Within MACE-MPA-0 (machine-learned potential), Au4PtSc5 (P4/mmm) is found to have a cell volume (10 atoms) of 193.7 Å³.